Simulation summary

crystal, space group, case, method, remark, result, observed
Sb2O3, Iba2, -, r²SCAN+rVV10, -, net magnetic moment μ 0.0 Bohr magnetons per atom, -
GaBr3, No. 14, -, r²SCAN+D4, -, calculated lowest direct bandgap 3.78 eV, -
Cs2Ni2As2O3(AsO4)2, P1, -, HSE06 hybrid DFT, -, average volume per atom 19 Å³/atom, -
Au3Cd, P63/mmc, -, DFT (PBEsol), -, net magnetic moment μ 0.0 Bohr magnetons per atom, -
SnGe3Si2N8, No. 6, "+2.25% shear, axes [001] and [010]", DFT (PBE), doubtful, hole effective mass (harmonic mean over directions) 2.002 m₀, -
BeCsCl3, No. 38, -, r²SCAN+rVV10, -, crystallographic density D_x 3.27 g cm⁻³; formation energy with respect to competing phases 63 meV per atom; cohesive energy 3.71 eV per atom, -
AlInPt, No. 129, -, "r²SCAN, for the best-conducting or the mean polarisation", above a zero of ε1 at 2.87 eV that is too damped to count, lowest plasmon resonance energy (max-conductivity or avg. polarization) 14.49 eV, -
SnO2, No. 65, -, HSE06 hybrid DFT, -, calculated band gap 0.8 eV, SnO2 (P42/mnm): band gap = 3.6 eV (bulk)